Task: estimate the vdW-DF-cx result for RbLi2SbBr6 (R-3) ((0001) biaxial strain, ε∥ = +1.6%, ε⊥ = 0).
Answer: strain energy per atom 2.277 meV per atom and average in-plane stress (tensile positive) 0.672 GPa

Q: What does r2SCAN+rVV10 give for Sr2PtSbN (P4/mmm)?
A: The Re(ε) at 633 nm is 2.7 and the optical dielectric constant (imaginary part, 633 nm) is 4.3.

Task: estimate the r²SCAN result for CuGaSeS (Cc) (remark: signs depend on the cell's orientation).
Answer: piezoelectric modulus d11 -1.0 pC/N, piezoelectric modulus d12 0.0 pC/N, piezoelectric modulus d13 0.1 pC/N, piezoelectric modulus d15 -0.6 pC/N, piezoelectric modulus d24 0.6 pC/N and piezoelectric modulus d26 1.0 pC/N

Q: What does r2SCAN with HSE06 band edges give for a Sn monovacancy in SrSnTeO6 (P312)?
A: The 0–0 transition energy for hole capture starting from charge state -1 is 2.62 eV, the relaxation energy E_rel (hole capture, initial charge -1) is 1.56 eV, the luminescence band maximum for radiative capture of a hole by the defect with charge -1 is 1.06 eV and the emission FWHM at 300 K for hole capture in charge state -1 is 0.70 eV.

Q: What does HSE06 give for CoAl4B2O10 (P21/c)?
A: The highest Co on-site moment magnitude within atom-centered spheres is 2.58 μ_B.

Task: estimate the HSE06 + spin-orbit coupling result for holes in Ba4O3 (P-43m).
Answer: peak relaxation-time-normalized power factor at 300 K 15 ×10¹⁰ W/(m K² s), peak relaxation-time-normalized power factor at 600 K 41 ×10¹⁰ W/(m K² s) and peak relaxation-time-normalized power factor at 900 K 61 ×10¹⁰ W/(m K² s)

Task: estimate the revTPSS result for WRh31 (Pm-3m).
Answer: magnetic moment per atom 0.0 μB/atom

Q: What does HSE06 give for Mg4Cd4S7Se (P3m1) (keeping the Mg4Zn4S7Se lattice)?
A: The electron effective mass is 0.23 mₑ.

Task: estimate the r²SCAN result for Hf4Co3Rh (R-3m).
Answer: modulus of rigidity 79.0 GPa, E-modulus 204 GPa, Poisson's coefficient ν 0.29, density ρ 12.6 g/cm^3, bulk modulus B 161 GPa and A^U 0.00

Task: estimate the r2SCAN + spin-orbit coupling result for AcMnO4 (I41/amd).
Answer: MCA constant 0.28 MJ/m³ and magnetic anisotropy ΔE 0.17 meV per magnetic atom

Task: estimate the r2SCAN+rVV10 result for the 121Sb Mössbauer spectrum of Ba2Sb3 (Immm).
Answer: site-averaged isomer shift δIS (rel. to InSb) -1.31 mm/s

Task: estimate the HSE06 result for substitutional La on the Ca site in CaGe2O5 (Pbam).
Answer: transition level ε(+/0) measured from the VBM 4.83 eV and donor ionization energy (+/0) 0.04 eV